r2SCAN run on monoclinic Ca3Al2Ge4 (C2/m) finished: number of electrons in occupied 3p states per Al atom = 2.1, centre of gravity of the occupied Al 3p states with respect to the Fermi energy = -4.81 eV, number of electrons in occupied 4s states per Ge atom = 1.5, centre of gravity of the occupied Ge 4s states with respect to the Fermi energy = -8.80 eV, number of electrons in occupied 4p states per Ge atom = 3.5, centre of gravity of the occupied Ge 4p states with respect to the Fermi energy = -2.90 eV
r2SCAN run on orthorhombic PuFeSi2 (Cmcm) finished: largest site-resolved magnetic moment = 4.83 μ_B, J_s = 0.00 T, magnitude of the spin polarization at the Fermi level = 0.00 %, E(lowest non-FM order) − E(FM) = -41.9 meV per magnetic atom
r2SCAN run on trigonal Ni2GaAl2 (P-3m1) finished: N(E_F) = 0.25 per eV per atom
r2SCAN with HSE06 band edges run on 2H-silver cobaltite, Co self-interstitial (Co_{i}) (remark: further charges may be stable) finished: (2+/+) charge transition level above the VBM = 0.59 eV, (2+/+) charge transition level below the CBM = 2.17 eV, (+/0) charge transition level above the VBM = 1.24 eV, (+/0) charge transition level below the CBM = 1.53 eV
HSE06 run on triclinic RbTiSn2Cl8 (P-1) finished: calculated minimum direct band gap = 2.78 eV, calculated band gap in the presence of spin-orbit coupling = 2.75 eV
r2SCAN run on orthorhombic Co2CrS4 (Imma) finished: modulus of rigidity = 52.7 GPa, modulus of elasticity = 134 GPa, Poisson's ratio (μ) = 0.27, crystal density = 4.35 g/cm^3, bulk modulus of elasticity = 98.7 GPa, universal anisotropy index A^U = 0.11
r2SCAN run on Rh2InSn2 (Pmmn) finished: shortest Rh–Sn bond length = 2.71 Å, shortest Rh–In bond length = 2.73 Å
PBE+D3 run on orthorhombic Pd2Al (Pnma) finished: formation energy from the elements = -0.84 eV/atom
r2SCAN run on tetragonal Y2Pd4AlGe3 (P-4m2) finished: unscreened Drude plasma frequency ħω_p = 4.80 eV, smallest principal Drude plasma energy ħω_p = 3.99 eV, position of the lowest plasmon resonance = 14.86 eV, quasi-static Q_LSPR (−ε_1/ε_2) at 633 nm = 0.33, solar absorptance at zero transmittance = 39 %, visible light transmittance of a 10 nm film = 37 %
r2SCAN+U+rVV10 shifted to the HSE06 gap run on triclinic In2CrSnCl6 (P-1) finished: calculated absorption onset relative to the band gap = 0.16 eV, threshold energy for direct absorption of 10 per micrometer = 3.90 eV, absorption coefficient at 589 nm from direct transitions = 0.00 per μm, theoretical maximum power conversion efficiency of a 0.5 μm thick solar cell from direct absorption = 5.7 %
r2SCAN run on monoclinic Ba4Ir3O10 (P2_1/c), (110) surface, terminated by Ir over Ba and, on the other side, terminated by Ba over O, Ba and O finished: average surface energy = 0.91 J m-2, average isotropic surface stress (positive = tensile) = 0.8 N/m
r2SCAN run on orthorhombic V11Rh (Immm) finished: N(E_F) = 1.13 per eV per atom
r2SCAN+rVV10 run on La8P3Se5 (R-3m) finished: V_zz at the P nucleus = -0.39 ×10²¹ V/m², EFG asymmetry parameter η at the P site = 0.73
r2SCAN+rVV10 run on orthorhombic Ba4AgTe3 (Pmmm) finished: unscreened Drude plasma frequency ħω_p = 1.73 eV, smallest principal Drude plasma energy ħω_p = 1.44 eV, position of the lowest plasmon resonance = 0.92 eV, extent of the optically clear region above the plasmon energy = 1.41 eV, solar absorptance at zero transmittance = 78 %, visible light transmittance of a 10 nm film = 76 %
DD-RSH-CAM run on P2Te2O9 (Cc), F on O's site, site 4a at 0.07 0.09 0.17 finished: (+/0) charge transition level above the VBM = 4.67 eV, (+/0) charge transition level below the CBM = 1.84 eV
r2SCAN run on Ti3Mn2Co (P4/mmm) finished: V_zz at the Mn nucleus = 0.97 ×10²¹ V/m², EFG asymmetry parameter η at the Mn site = 0.00, magnitude of e²qQ/h at the Mn site = 7.75 MHz, highest-frequency Mn NQR line = 2.32 MHz, V_zz at the Co nucleus = -2.38 ×10²¹ V/m², EFG asymmetry parameter η at the Co site = 0.00